Computed values

We ran HSE06 on AgGeH2I3S (Cc, #9) and found that its unit cell volume (Z = 4) is 1041 Å³. We ran PET-OMat-S (machine-learned potential) on Fe6PtNi2 (P-3m1) and found that its unit cell volume is 110.1 Å³ and its number of formula units Z is 1. We ran PBE on AuInO (Cmme, #67) and found that its unit cell volume (Z = 4) is 261.5 Å³. When ordered In0.5Al0.5P (P3m1, #156) is calculated with PET-MAD-S 1.6+D3(BJ) (machine-learned potential), the unit cell volume is 90.85 Å³, the number of atoms in the cell is 4 and the volume per atom is 22.71 Å³.